Simulation summary

We ran r2SCAN on Rb2CaSc2Te5 (#160) and found that its conventional cell volume (hexagonal axes) is 1031 Å³, its number of atoms in the cell is 30 and its volume per atom is 34.37 Å³. We ran PET-OMat-S (machine-learned potential) on Sn6C5Ge (#8) and found that its conventional cell volume (24 atoms) is 438.2 Å³. We ran PET-MAD-S 1.6 (machine-learned potential) on MgCrO4 (I41/amd) and found that its conventional cell volume (Z = 4) is 269.3 Å³. We ran r2SCAN on NaC (sodium carbide) (#189) and found that its conventional cell volume is 194.7 Å³ and its number of atoms in the cell is 12.